Calculations on ordered In0.8Al0.2As0.2P0.8 (R3m) with r²SCAN yield a lowest optical-branch frequency at the BZ center (negative for an imaginary mode) of 37.71 cm-1, a lattice thermal conductivity (κ_xx + κ_yy + κ_zz)/3 at 300 K of 23.04 W/mK, a lattice thermal conductivity perpendicular to the c axis at 300 K of 26.47 W/mK and an orientation-averaged phonon thermal conductivity at 300 K for isotopically pure material of 23.10 W/mK.
With GGA-PBEsol, we obtain for HfTi2PtS8 (C2/m) a lowest optical-branch frequency at the BZ center (negative for an imaginary mode) of -165.0 cm-1.
Calculations on D022 NbPd3 (I4/mmm) (+1.8% shear strain between [110] and [001]) with PET-MAD-S 1.6 (machine-learned potential) yield a lowest optical-branch frequency at the BZ center (negative for an imaginary mode) of 144.5 cm-1.
With LDA, we obtain for AlB2-type NbB2 (P6/mmm) (+3.6% shear strain between [11-20] and [0001]) a lowest optical-branch frequency at the BZ center (negative for an imaginary mode) of 423.3 cm-1.
Calculations on ordered Ga0.75Al0.25P0.5Sb0.5 (Cmm2) (+1.5% uniaxial strain along [001]) with B3LYP yield a lowest optical-branch frequency at the BZ center (negative for an imaginary mode) of 77.36 cm-1.
With SevenNet-0 (machine-learned potential), we obtain for IrRh2Pt (I-4m2) a lowest optical-branch frequency at the BZ center (negative for an imaginary mode) of 70.77 cm-1.
With HSE06, we obtain for LaTi2PdIr (I4mm) a lowest optical-branch frequency at the BZ center (negative for an imaginary mode) of 97.02 cm-1.
Experimentally, unstrained MgSe (halite type, Fm-3m) has a refractive index of 2.48 (at 589 nm). Experimentally, unstrained MgSe (rock-salt, Fm-3m) has an electronic permittivity of 5.95. Calculations on rock-salt MgSe (Fm-3m) (+1.2% uniaxial strain along [001]) with LDA yield a lowest optical-branch frequency at the BZ center (negative for an imaginary mode) of 171.5 cm-1, a one-third of the trace of the high-frequency dielectric tensor of 6.715, a static refractive index n(0) averaged over directions of 2.591 and a Δn (n_e − n_o) of 0.009.
With GGA-PBEsol, we obtain for Hf2ZrTa3Ti6 (Cmmm) a lowest optical-branch frequency at the BZ center (negative for an imaginary mode) of 17.48 cm-1.
As measured, LiTaO3 (R3c) has a thermal conductivity of 4.2 W/(m K) (single crystal) and a thermal conductivity of 4.4 W/(m K) (298 K). With PET-OMat-S (machine-learned potential), we obtain for LiNbO3-type lithium tantalate a lowest optical-branch frequency at the BZ center (negative for an imaginary mode) of 136.4 cm-1, a lattice thermal conductivity (κ_xx + κ_yy + κ_zz)/3 at 300 K of 5.758 W/mK, a lattice thermal conductivity perpendicular to the c axis at 300 K of 5.184 W/mK, a lattice thermal conductivity κ_L along c at 300 K of 6.904 W/mK and an orientation-averaged phonon thermal conductivity at 300 K for isotopically pure material of 5.769 W/mK.
With SevenNet-0 (machine-learned potential), we obtain for TaCo2Al (Fm-3m) a lowest optical-branch frequency at the BZ center (negative for an imaginary mode) of 57.25 cm-1.
With GGA-PBEsol, we obtain for ordered K0.5Na0.5TlI2 (P2/m) (+3% uniaxial strain along [100], other dimensions held) a lowest optical-branch frequency at the BZ center (negative for an imaginary mode) of 21.86 cm-1, a one-third of the trace of the high-frequency dielectric tensor of 4.288 and a static refractive index n(0) averaged over directions of 2.071.
Calculations on InBiTa2O8 (P-1) (+0.8% biaxial strain in the (001) plane) with HSE06 yield a lowest optical-branch frequency at the BZ center (negative for an imaginary mode) of 46.98 cm-1.
Calculations on Na2Al2S3Se (C2) with GGA-PBEsol yield a lowest optical-branch frequency at the BZ center (negative for an imaginary mode) of 78.17 cm-1, a one-third of the trace of the high-frequency dielectric tensor of 4.343 and a static refractive index n(0) averaged over directions of 2.084.
With AM05, we obtain for ScRhAu2 (P4/mmm) a lowest optical-branch frequency at the BZ center (negative for an imaginary mode) of 100.8 cm-1.
With optPBE-vdW, we obtain for ScZrN2 (P4/mmm) a lowest optical-branch frequency at the BZ center (negative for an imaginary mode) of 237.3 cm-1.
Calculations on ordered Cd0.8Zn0.2S0.4Te0.6 (R3m) with r²SCAN yield a lowest optical-branch frequency at the BZ center (negative for an imaginary mode) of 23.22 cm-1.
Calculations on Mg5STe4 (I-4) with GGA-PBEsol yield a lowest optical-branch frequency at the BZ center (negative for an imaginary mode) of 58.50 cm-1, a one-third of the trace of the high-frequency dielectric tensor of 5.450, a static refractive index n(0) averaged over directions of 2.334 and a Δn (n_e − n_o) of -0.005.
Calculations on Mn2PdGe (P4/mmm) with r²SCAN yield a lowest optical-branch frequency at the BZ center (negative for an imaginary mode) of 104.2 cm-1.
With MACE-MPA-0 (machine-learned potential), we obtain for Pb5C2Ge3 (R3m) (at 4 GPa) a lowest optical-branch frequency at the BZ center (negative for an imaginary mode) of 17.28 cm-1.
With r²SCAN+D4, we obtain for Sr2OI2 (Ibam) (+1% biaxial strain in the (100) plane) a lowest optical-branch frequency at the BZ center (negative for an imaginary mode) of 47.54 cm-1, a one-third of the trace of the high-frequency dielectric tensor of 3.683 and a static refractive index n(0) averaged over directions of 1.919.
Calculations on CdPb3Te4 (Pmm2) with HSE06 yield a lowest optical-branch frequency at the BZ center (negative for an imaginary mode) of 17.94 cm-1.
With PET-OMAD-S (machine-learned potential), we obtain for Al4BSb5 (Imm2) a lowest optical-branch frequency at the BZ center (negative for an imaginary mode) of 47.61 cm-1, a lattice thermal conductivity (κ_xx + κ_yy + κ_zz)/3 at 300 K of 20.34 W/mK and an orientation-averaged phonon thermal conductivity at 300 K for isotopically pure material of 20.71 W/mK.
With GGA-PBEsol, we obtain for V2Al3 (C2/m) (+1% uniaxial strain along [001]) a lowest optical-branch frequency at the BZ center (negative for an imaginary mode) of 188.5 cm-1.